DFT results

When the 99Ru Mössbauer spectrum of orthorhombic ZrTiRu [Cmcm] is calculated with DFT (r2SCAN), the isomer shift against Ru metal (Ru) is 0.05 mm/s, the quadrupole coupling (Ru) is -0.02 mm/s, the field gradient Vzz (Ru) is -0.30 ×10²¹ V/m² and the field gradient's asymmetry (Ru) is 0.12.
When the 99Ru Mössbauer spectrum of tetragonal BaRu₂Ge₂ [I4/mmm] is calculated with DFT (r2SCAN), the isomer shift against Ru metal (Ru) is -0.51 mm/s, the quadrupole coupling (Ru) is 0.55 mm/s, the field gradient Vzz (Ru) is 7.07 ×10²¹ V/m² and the field gradient's asymmetry (Ru) is 0.00.